## SnSiGe2 in No. 115
PET-OMAD-S (machine-learned potential) results
softest optical mode frequency at q = 0 (negative if unstable): 55.18 cm-1
average linear thermal expansion coefficient at 300 K: 4.503 ppm/K
in-plane (⊥ c) coefficient of linear thermal expansion at 300 K: -3.514 ppm/K
linear thermal expansivity along c at 300 K: 20.54 ppm/K
mode-averaged Grüneisen parameter at T = 300 K: 0.523
C_p(300 K): 91.80 J/(mol K)